GGA-PBEsol predicts that Rh2CuGe (space group #225) has a unit cell volume (Z = 4) of 206.5 Å³ and a volume per atom of 12.90 Å³.
PBE0 predicts that Zn2P2S6 (space group #12) has a unit cell volume (20 atoms) of 452.4 Å³.
GGA-PBEsol gives Li2InGaS4 (space group I-4) a unit cell volume (16 atoms) of 336.7 Å³.
PET-OMat-S+D3(BJ) (machine-learned potential) gives ScAgBr4 (space group #10) a unit cell volume (6 atoms) of 168.1 Å³.
MACE-MPA-0 (machine-learned potential) gives Pb2TiSnO6 (space group #225) a unit cell volume of 530.6 Å³, a number of atoms in the cell of 40 and a volume per atom of 13.27 Å³.
PET-MAD-S 1.6 (machine-learned potential) gives FrCsAgGaCl6 (space group #216) a unit cell volume (40 atoms) of 1091 Å³.
GGA-PBEsol gives GdC2 (space group #15) a unit cell volume of 168.5 Å³ and a number of atoms in the cell of 12.
GGA-PBEsol predicts that HgZn4S5 (space group #160) has a unit cell volume (hexagonal axes) of 611.1 Å³ and a number of formula units Z of 3.
HSE predicts that RaPtBr5Cl (space group #8) has a unit cell volume (Z = 2) of 531.0 Å³.
r²SCAN predicts that KCdIrCl6 (space group #5) has a unit cell volume of 503.0 Å³, a number of formula units Z of 2 and a volume per atom of 27.94 Å³.
GGA-PBEsol gives TiZr2V (space group F-43m) a unit cell volume of 294.4 Å³, a number of atoms in the cell of 16 and a volume per atom of 18.40 Å³.
GGA-PBE predicts that rhombohedral LiMnO2 (remark: not the ground state) has a unit cell volume (hexagonal axes, Z = 3) of 112.0 Å³.
r²SCAN gives Sr2Sn (space group #225) a unit cell volume (Z = 4) of 513.7 Å³.
r²SCAN gives Ba2IrTaO6 (space group #225) a unit cell volume of 534.8 Å³, a number of atoms in the cell of 40 and a volume per atom of 13.37 Å³.
PET-OMat-S (machine-learned potential) gives TlH3 (space group #221) a unit cell volume (4 atoms) of 60.73 Å³ and a volume per atom of 15.18 Å³.
r2SCAN-L gives ZnNbPt2 (space group P4/mmm) a unit cell volume (4 atoms) of 61.86 Å³.
r²SCAN predicts that BaGe2Sb2 (space group #105) has a unit cell volume of 634.0 Å³ and a number of atoms in the cell of 20.
WC gives SrCa2Au3 (space group P4/mmm) a unit cell volume (6 atoms) of 143.6 Å³ and a volume per atom of 23.93 Å³.
r2SCAN+rVV10 gives PbRuTeO6 (space group #163) a unit cell volume of 252.9 Å³ and a number of atoms in the cell of 18.
r²SCAN predicts that ZrNi2Zn3 (space group #191) has a unit cell volume of 255.4 Å³, a number of atoms in the cell of 18 and a volume per atom of 14.19 Å³.
PET-OMAD-S (machine-learned potential) predicts that Ga4P3N (space group #156) has a unit cell volume (Z = 1) of 142.4 Å³ and a volume per atom of 17.81 Å³.
MACE-MPA-0 (machine-learned potential) predicts that Eu2MgO3 (space group #71) has a unit cell volume (12 atoms) of 171.2 Å³.
r²SCAN gives Ta2B2C (space group #187) a unit cell volume (Z = 1) of 50.20 Å³.
PET-OMat-S (machine-learned potential) predicts that ThAu (space group #63) has a unit cell volume (8 atoms) of 209.2 Å³.